First-principles data

Compound	Symmetry	Case	Theory	Remark	Result
Sr2Ca2As2O	I4/mmm	electrons	HSE06 with spin–orbit coupling	-	largest ratio of power factor to scattering time at room temperature 2.8 ×10¹⁰ W/(m K² s); largest ratio of power factor to scattering time at 600 K 7.3 ×10¹⁰ W/(m K² s); largest ratio of power factor to scattering time at 900 K 13 ×10¹⁰ W/(m K² s)
ZrCuSiP	P4/nmm	electrons	r2SCAN with spin–orbit coupling	The undoped crystal's own electrons and holes change the coefficient by 10 μV/K or more up to 10²¹ per cm³ at 300 K, up to 10²¹ at 600 K and up to 10²¹ at 900 K, and the second set's often at heavier doping and lower temperature too. Those values hang on the overlap, and on giving electrons and holes the same relaxation time. r2SCAN can close a real gap. HSE06 gives these bands no gap	largest ratio of power factor to scattering time at 900 K 5.7 ×10¹⁰ W/(m K² s)
tetragonal TlS	I4/mcm	electrons	r2SCAN with spin–orbit coupling	The undoped crystal's own electrons and holes change the coefficient by 10 μV/K or more up to 10¹⁸ per cm³ at 600 K and up to 10¹⁹ at 900 K, and the second set's often at heavier doping and lower temperature too. Those values hang on the gap, and on giving electrons and holes the same relaxation time. r2SCAN usually makes a gap too narrow. HSE06 gives these bands a gap of 1.04 eV	largest ratio of power factor to scattering time at room temperature 10 ×10¹⁰ W/(m K² s); largest ratio of power factor to scattering time at 600 K 33 ×10¹⁰ W/(m K² s); largest ratio of power factor to scattering time at 900 K 56 ×10¹⁰ W/(m K² s)
indium monosulfide	I4/mmm	holes	r2SCAN with spin–orbit coupling	The undoped crystal's own electrons and holes change the coefficient by 10 μV/K or more up to 10¹⁹ per cm³ at 600 K and up to 10²⁰ at 900 K, and the second set's often at heavier doping and lower temperature too. Those values, of which some even have their sign reversed, hang on the gap, and on giving electrons and holes the same relaxation time. r2SCAN usually makes a gap too narrow. HSE06 gives these bands a gap of 0.63 eV	highest power factor normalised by the relaxation time at 600 K with a Seebeck coefficient of magnitude no less than 100 microvolts per K 29 ×10¹⁰ W/(m K² s)
ordered Ba0.75Ca0.25O	Amm2	holes	r2SCAN with spin–orbit coupling	-	largest ratio of power factor to scattering time at room temperature 25 ×10¹⁰ W/(m K² s); largest ratio of power factor to scattering time at 600 K 65 ×10¹⁰ W/(m K² s); largest ratio of power factor to scattering time at 900 K 100 ×10¹⁰ W/(m K² s)
GaZnAgSe3	Cm	holes	r2SCAN with spin–orbit coupling	The undoped crystal's own electrons and holes change the coefficient by 10 μV/K or more up to 10¹⁸ per cm³ at 600 K and up to 10¹⁹ at 900 K, and the second set's often at heavier doping and lower temperature too. Those values, of which some even have their sign reversed, hang on the gap, and on giving electrons and holes the same relaxation time. r2SCAN usually makes a gap too narrow. HSE06 gives these bands a gap of 1.14 eV	largest ratio of power factor to scattering time at room temperature 13 ×10¹⁰ W/(m K² s); largest ratio of power factor to scattering time at 600 K 24 ×10¹⁰ W/(m K² s); largest ratio of power factor to scattering time at 900 K 33 ×10¹⁰ W/(m K² s)
CuYBaTe3	Cmcm	CB electrons	HSE06 with spin–orbit coupling	-	largest ratio of power factor to scattering time at room temperature 3.3 ×10¹⁰ W/(m K² s); largest ratio of power factor to scattering time at 600 K 9.1 ×10¹⁰ W/(m K² s); largest ratio of power factor to scattering time at 900 K 16 ×10¹⁰ W/(m K² s)
α-magnesium chloride	-	CB electrons	HSE06 with spin–orbit coupling	-	largest ratio of power factor to scattering time at room temperature 2.5 ×10¹⁰ W/(m K² s); largest ratio of power factor to scattering time at 600 K 7.1 ×10¹⁰ W/(m K² s); largest ratio of power factor to scattering time at 900 K 13 ×10¹⁰ W/(m K² s)
indium gallium zinc oxide	Cmcm	holes	HSE06 with spin–orbit coupling	-	largest ratio of power factor to scattering time at room temperature 22 ×10¹⁰ W/(m K² s); largest ratio of power factor to scattering time at 600 K 46 ×10¹⁰ W/(m K² s); largest ratio of power factor to scattering time at 900 K 60 ×10¹⁰ W/(m K² s)
HgCu2GeTeSe3	Cm	CB electrons	HSE06 with spin–orbit coupling	-	largest ratio of power factor to scattering time at room temperature 2.2 ×10¹⁰ W/(m K² s); largest ratio of power factor to scattering time at 600 K 8.1 ×10¹⁰ W/(m K² s); largest ratio of power factor to scattering time at 900 K 17 ×10¹⁰ W/(m K² s)
Al2ZnGeN4	I-42m	holes	HSE06 with spin–orbit coupling	-	largest ratio of power factor to scattering time at room temperature 29 ×10¹⁰ W/(m K² s); largest ratio of power factor to scattering time at 600 K 75 ×10¹⁰ W/(m K² s); largest ratio of power factor to scattering time at 900 K 100 ×10¹⁰ W/(m K² s)
ZnCu2O4	I41/amd	holes	r2SCAN with spin–orbit coupling	The undoped crystal's own electrons and holes change the coefficient by 10 μV/K or more up to 10¹⁹ per cm³ at 600 K and up to 10²⁰ at 900 K, and the second set's often at heavier doping and lower temperature too. Those values, of which some even have their sign reversed, hang on the gap, and on giving electrons and holes the same relaxation time. r2SCAN usually makes a gap too narrow. HSE06 gives these bands a gap of 2.26 eV	largest ratio of power factor to scattering time at room temperature 39 ×10¹⁰ W/(m K² s); largest ratio of power factor to scattering time at 600 K 54 ×10¹⁰ W/(m K² s); largest ratio of power factor to scattering time at 900 K 58 ×10¹⁰ W/(m K² s)
GaY3S6	Cmc21	holes	HSE06 with spin–orbit coupling	-	highest power factor normalised by the relaxation time at room temperature with a Seebeck coefficient of magnitude no less than 100 microvolts per K 9.6 ×10¹⁰ W/(m K² s)
AlSr2O3F	P4/nmm	holes	HSE06 with spin–orbit coupling	-	largest ratio of power factor to scattering time at room temperature 8.7 ×10¹⁰ W/(m K² s); largest ratio of power factor to scattering time at 600 K 16 ×10¹⁰ W/(m K² s); largest ratio of power factor to scattering time at 900 K 24 ×10¹⁰ W/(m K² s)
dibarium trisilicate	P21/c	CB electrons	r2SCAN with spin–orbit coupling	-	largest ratio of power factor to scattering time at room temperature 2.9 ×10¹⁰ W/(m K² s); largest ratio of power factor to scattering time at 600 K 7.9 ×10¹⁰ W/(m K² s); largest ratio of power factor to scattering time at 900 K 12 ×10¹⁰ W/(m K² s)
barium peroxide	C2/c	CB electrons	HSE06 with spin–orbit coupling	-	largest ratio of power factor to scattering time at room temperature 9.5 ×10¹⁰ W/(m K² s); largest ratio of power factor to scattering time at 600 K 29 ×10¹⁰ W/(m K² s); largest ratio of power factor to scattering time at 900 K 58 ×10¹⁰ W/(m K² s)
strontium dialuminate	Pmn21	holes	HSE06 with spin–orbit coupling	The holes are so heavy that they may hop rather than move in bands, which the calculation assumes	largest ratio of power factor to scattering time at room temperature 6.8 ×10¹⁰ W/(m K² s); largest ratio of power factor to scattering time at 600 K 8.7 ×10¹⁰ W/(m K² s); largest ratio of power factor to scattering time at 900 K 9.4 ×10¹⁰ W/(m K² s)
CuSrSeF	P4/nmm	CB electrons	HSE06 with spin–orbit coupling	-	largest ratio of power factor to scattering time at room temperature 2.2 ×10¹⁰ W/(m K² s); largest ratio of power factor to scattering time at 600 K 5.9 ×10¹⁰ W/(m K² s); largest ratio of power factor to scattering time at 900 K 10 ×10¹⁰ W/(m K² s)
ordered In0.25Al0.75P	P-43m	holes	HSE06 with spin–orbit coupling	-	largest ratio of power factor to scattering time at room temperature 20 ×10¹⁰ W/(m K² s); largest ratio of power factor to scattering time at 600 K 58 ×10¹⁰ W/(m K² s); largest ratio of power factor to scattering time at 900 K 100 ×10¹⁰ W/(m K² s)
ordered Mg0.75Zn0.25O	P4/mmm	holes	r2SCAN with spin–orbit coupling	-	largest ratio of power factor to scattering time at room temperature 15 ×10¹⁰ W/(m K² s); largest ratio of power factor to scattering time at 600 K 28 ×10¹⁰ W/(m K² s); largest ratio of power factor to scattering time at 900 K 40 ×10¹⁰ W/(m K² s)
MgGa2Te4	I-4	electrons	HSE06 with spin–orbit coupling	-	highest power factor normalised by the relaxation time at room temperature with a Seebeck coefficient of magnitude no less than 100 microvolts per K 7.5 ×10¹⁰ W/(m K² s); highest power factor normalised by the relaxation time at 600 K with a Seebeck coefficient of magnitude no less than 100 microvolts per K 36 ×10¹⁰ W/(m K² s)
BaIn2	Imma	holes	HSE06 with spin–orbit coupling	-	largest ratio of power factor to scattering time at room temperature 1.1 ×10¹⁰ W/(m K² s); largest ratio of power factor to scattering time at 600 K 2.6 ×10¹⁰ W/(m K² s); largest ratio of power factor to scattering time at 900 K 3.9 ×10¹⁰ W/(m K² s)
Rb2CdO2	Pbcn	holes	HSE06 with spin–orbit coupling	The holes are so heavy that they may hop rather than move in bands, which the calculation assumes	largest ratio of power factor to scattering time at room temperature 9.7 ×10¹⁰ W/(m K² s); largest ratio of power factor to scattering time at 600 K 15 ×10¹⁰ W/(m K² s); largest ratio of power factor to scattering time at 900 K 17 ×10¹⁰ W/(m K² s)
Li4SeO5	C2/c	holes	HSE06 with spin–orbit coupling	-	largest ratio of power factor to scattering time at room temperature 14 ×10¹⁰ W/(m K² s); largest ratio of power factor to scattering time at 600 K 27 ×10¹⁰ W/(m K² s); largest ratio of power factor to scattering time at 900 K 30 ×10¹⁰ W/(m K² s)